First-principles data

Task: estimate the DFT (r2SCAN) result for La3Au3In8 in C2/m.
Answer: electrons per atom (filled shells, La 5d) 2.2, band centre from the Fermi level (filled shells, La 5d) -2.28 eV, electrons per atom (filled shells, La 4f) 0.2, band centre from the Fermi level (filled shells, La 4f) -1.58 eV, electrons per atom (filled shells, Au 5d) 9.6 and band centre from the Fermi level (filled shells, Au 5d) -4.90 eV

Q: What does DFT (r2SCAN) give for BaAuSF in Cmme?
A: The isochoric specific heat at 298 K is 0.243 J/(g K).

Q: What does CHGNet 0.3.0 (machine-learned potential) give for Pt4AgTiCu4 in Pmmm (-1.5% (100) biaxial strain) (remark: without LO-TO splitting)?
A: The highest zone-center phonon frequency is 200 cm-1.

Task: estimate the DFT (r2SCAN) result for La3Au4Al7 in C2/m.
Answer: states at the Fermi level 0.38 per eV per atom

Q: What does DFT (r2SCAN) give for HoCo12B6 in R-3m?
A: The formation energy is -0.25 eV/atom.

Q: What does DFT (r2SCAN) give for Zr3GaN in Cmcm?
A: The bulk modulus is 153 GPa.

Q: What does rev-vdW-DF2 give for SrCdBiH in P4/nmm?
A: The computed band gap is 0.39 eV.

Task: estimate the r2SCAN+D3(BJ) result for Sr2MgP2 in Cmc2_1.
Answer: computed smallest direct gap 1.853 eV

Task: estimate the DFT (r2SCAN) result for Mg2BN2Cl in Pbca (remark: without LO-TO splitting).
Answer: highest zone-center phonon frequency 1810 cm-1

Q: What does r2SCAN with HSE06 band edges give for a Mg-on-Cu substitution in CuGaTeS in Cc (under the most favorable growth conditions for the defect) (remark: further charges may be stable)?
A: The formation energy with Fermi level at valence band top (charge +1) is 0.09 eV and the formation energy with Fermi level at valence band top (charge -1) is 3.27 eV.

Task: estimate the r2SCAN+rVV10 result for a substitutionally disordered alloy of BN0.964As0.036 in P6_3/mmc (remark: The cell didn't keep the structure that is given, since its atoms moved up to 1.1 Å from their sites and the atoms of one kind of site moved 0.17 Å together, so its values are those of a distorted form).
Answer: mixing energy 47.6 meV/atom, interaction parameter 2.762 eV per shared site, density 2.28 g/cm³ and volume above Vegard's law 7.6 %

Task: estimate the DFT (r2SCAN) result for YSb on AlGaSb2(001).
Answer: interface energy 0.508 J/m²

Task: estimate the DFT (r2SCAN) result for Y6Ge3Se2S in C2/m.
Answer: reflectance (450 nm) 33 %, reflectance (550 nm) 33 %, reflectance (633 nm) 38 % and reflectance (650 nm) 38 %

Q: What does DFT (r2SCAN) give for KNaThF6 in P-3?
A: The isochoric specific heat at 298 K is 0.492 J/(g K).

Q: What does hybrid DFT (HSE06) give for a substitutionally disordered alloy of SiGe (Ge fraction 0.5) in Fd-3m?
A: The gaps to the conduction edge at other points (L) is 1.44 eV.

Task: estimate the r2SCAN+rVV10 result for amorphous Si0.8B0.2O1.24N0.44 (remark: a learned potential made the glass; the cells have voids).
Answer: longitudinal speed of sound 6.76 km/s and transverse speed of sound 3.91 km/s

Q: What does DFT (r2SCAN) give for Ag8SnSe6 in Pmn21?
A: The shear modulus is 12.3 GPa, the Young's modulus is 33.5 GPa, the Poisson ratio is 0.36, the density is 6.94 g/cm³, the hydrostatic bulk modulus is 41.1 GPa and the universal anisotropy index is 0.34.
In experiments on it, the density is 7.072 g/cm³ (orthorhombic, X-ray density).

Q: What does DFT (r2SCAN) give for SrTa2O6 in P4/mmm (at 600 K)?
A: The lattice thermal conductivity (a) is 4.8 W/(m K), the lattice thermal conductivity (b) is 4.8 W/(m K) and the lattice thermal conductivity (c) is 3.4 W/(m K).

Q: What does DFT (r2SCAN) give for a neutral In vacancy in RhIn3 in P4_2/mnm (4c position, (x, y, z) = (0, 0.5, 0), indium-rich environment)?
A: The formation energy is 0.76 eV.

Task: estimate the DFT (PBEsol) result for Hf2GaC in R-3m.
Answer: density of states within about 0.4 eV of the Fermi level 0.302 states/eV per atom

Q: What does HSE06+SOC give for electrons in Li3NbO4 in I-43m?
A: The Seebeck coefficient at 900 K (doping 1e+18 per cm³) is -750 μV/K, the Seebeck coefficient at 900 K (doping 1e+19 per cm³) is -552 μV/K, the Seebeck coefficient at 900 K (doping 1e+20 per cm³) is -354 μV/K and the Seebeck coefficient at 900 K (doping 1e+21 per cm³) is -160 μV/K.

Task: estimate the DFT (r2SCAN) result for Mg3Pt3In2 in P63/mcm.
Answer: quadrupole coupling size (In) 16.6 MHz and highest NQR line (In) 2.77 MHz

Q: What does DFT (r2SCAN) give for Ru4AlGe3 in P4/mmm?
A: The absorption of a small sphere in water (400 to 700 nm) is 12 μm²/μm³ and the absorption of a small sphere in water (700 to 1350 nm) is 9.7 μm²/μm³.

Q: What does r2SCAN+rVV10 give for a Pm-3m LaZn (110)/C2/c Y2SiO5 (20-1) stack (remark: this method failed a lab check: work of separation)?
A: The work of separation is 1.53 J/m².

Task: estimate the r2SCAN+rVV10 result for BaPtTe in P6_3/mmc (300 K).
Answer: frequency below which heat is carried in 100 nm grains (50%) 44 cm-1 and frequency below which heat is carried in 100 nm grains (90%) 79 cm-1

Q: What does DFT (r2SCAN) give for rhodium disulfide (RhS2) in Pnma?
A: The electron mass (along c) is 0.82 m_e, the electron mass (along a) is 1.1 m_e and the electron mass (along b) is 1.6 m_e.

Q: What does r2SCAN with HSE06 band edges give for a Mg-on-In substitution in ZnInPS in R3m (under the most favorable growth conditions for the defect)?
A: The formation energy with Fermi level at valence band top (charge 0) is 1.64 eV and the formation energy with Fermi level at valence band top (charge -1) is 1.69 eV.

Q: What does r2SCAN+U+rVV10 give for AgFe2Br6Cl2 in P-1?
A: The electron mass within layers is 26 m_e, the electron density of states mass is 9.7 m_e, the effective density of conduction states at 300 K is 7.6e+20 per cm³, the distance to the next conduction band of its spin is 1.38 eV, the hole mass is 3.7 m_e and the hole mass within layers is 2.5 m_e.

Task: estimate the DFT (r2SCAN) result for Pd2Au in C2/c.
Answer: density 14.3 g/cm³

Task: estimate the r2SCAN+rVV10 result for LaAgSb in P6_3/mmc.
Answer: interband ε2 (0.5 eV) 4.6, interband ε2 (0.75 eV) 7.7, interband ε2 (1 eV) 14, interband ε2 (1.25 eV) 12, interband ε2 (1.5 eV) 16 and interband ε2 (2 eV) 21

Task: estimate the SCAN result for CrNiAl2 in P4/mmm.
Answer: net magnetic moment 0.62 μB/atom

Task: estimate the DFT (r2SCAN) result for KFe2Se3 in Cmcm.
Answer: vibrational free energy (50 K) 26 meV/atom, vibrational free energy (100 K) 19 meV/atom, vibrational free energy (200 K) -6 meV/atom, vibrational free energy (298 K) -42 meV/atom, vibrational free energy (600 K) -197 meV/atom and vibrational free energy (1000 K) -461 meV/atom